{"formula": "La2RuCu", "sg": "P21/m", "xc": "r²SCAN", "real part of the dielectric function at 633 nm": 0.50, "ε2 at 633 nm": 28}
{"formula": "C20H40CuN6O8", "sg": "P-1", "xc": "r2SCAN+rVV10", "net magnetization [μ_B/atom]": 0.01}
{"formula": "Hg3Se2Cl2", "sg": "I2_13", "case": "Cl_i, in the growth that favours it most", "xc": "r2SCAN+rVV10 with HSE06 band edges", "defect formation enthalpy with the Fermi energy at midgap [eV]": 1.28}
{"formula": "Cd2PtBr8", "sg": "C2/m", "xc": "HSE06", "computed minimum vertical gap between the valence and conduction bands [eV]": 2.49, "computed band-gap energy (incl. SOC) [eV]": 2.25, "computed lowest direct bandgap including spin-orbit interaction [eV]": 2.37}
{"formula": "wurtsalt ZnZrN2", "case": "N_Zn", "xc": "HSE06", "ε(2-/3-) − Ev [eV]": 2.06, "Ec − ε(2-/3-) [eV]": 1.14}
{"formula": "CuAu3Zn8", "sg": "Fmmm", "xc": "r²SCAN", "mean atoms-in-molecules (AIM) charge on Cu [e]": -0.25, "mean atoms-in-molecules (AIM) charge on Au [e]": -0.84, "mean atoms-in-molecules (AIM) charge on Zn [e]": 0.34}
{"formula": "Cs4TeS", "sg": "I-4m2", "xc": "r2SCAN+rVV10", "net magnetization [μ_B/atom]": 0.00}
{"formula": "Zr4Bi2AsP", "sg": "P-3m1", "xc": "r²SCAN", "shear modulus [GPa]": 61.8, "Young's modulus E [GPa]": 156, "lateral contraction ratio ν": 0.26, "ρ [g/cm^3]": 8.18, "hydrostatic bulk modulus [GPa]": 109, "elastic anisotropy (universal index)": 0.81}
{"formula": "LaAuN2", "sg": "C2/m", "case": "no spin", "xc": "r²SCAN", "ρ [g/cm^3]": 8.73, "atomization energy per atom [eV per atom]": 4.77, "density of states at the Fermi energy [per eV per atom]": 0.097}
{"formula": "W5Mo7", "sg": "P2/m", "xc": "r²SCAN", "electronic density of states at the Fermi level N(EF) [per eV per atom]": 0.51}
{"formula": "Ru2RhNiAl4", "sg": "Pmm2", "xc": "r²SCAN", "maximum first-shell bond length around rhodium [Å]": 3.009}
{"formula": "SeOF2", "sg": "P21", "xc": "r2SCAN+rVV10", "valence-band hole effective mass at an angle of 16° to a [m_0]": 5.0, "mh* (∥ b) [m_0]": 5.0, "m* of holes at 16° from the normal to (001) [m_0]": 14}
{"formula": "Cr2Pt6B", "sg": "Fm-3m", "xc": "r²SCAN", "K0 [GPa]": 221}
{"formula": "ScMg3Zn8", "sg": "R3m", "xc": "r²SCAN", "Vzz at the Sc nucleus [×10²¹ V/m²]": -0.57, "EFG asymmetry parameter η at the Sc site": 0.00, "size of the Sc NMR quadrupolar coupling CQ [MHz]": 3.01, "frequency of the uppermost Sc NQR line [MHz]": 0.646}
{"formula": "FeGeF4", "sg": "Pmn2_1", "xc": "r2SCAN+U", "Vzz at the Fe nucleus [×10²¹ V/m²]": 12.7, "EFG asymmetry parameter η at the Fe site": 0.07, "Vzz at the Ge nucleus [×10²¹ V/m²]": -12.6, "EFG asymmetry parameter η at the Ge site": 0.42, "size of the Ge NMR quadrupolar coupling CQ [MHz]": 59.9, "frequency of the uppermost Ge NQR line [MHz]": 9.84}
{"formula": "SrSn5", "sg": "Immm", "xc": "r²SCAN", "reflectivity for light of wavelength 450 nm [%]": 72, "reflectivity for light of wavelength 550 nm [%]": 74, "reflectivity for light of wavelength 633 nm [%]": 76, "reflectivity for light of wavelength 650 nm [%]": 76}